Calculated properties

Formula & Symmetry & Method & Result \\
\hline
IrHf3 & Pm-3n & SOGGA & cell volume 148.0 Å³; number of atoms in the cell 8 \\
Ba2RbSb5 & Cmc2_1 & r2SCAN+rVV10 & volume of the conventional unit cell (32 atoms) 1208 Å³ \\
BiSbSeTe2 & R-3m & r2SCAN+rVV10 & volume of the unit cell (hexagonal axes, 30 atoms) 958.8 Å³ \\
GeBr4 & P2_1/c & r2SCAN+rVV10 & cell volume V 668.2 Å³; number of atoms in the cell 20; volume per atom 33.41 Å³ \\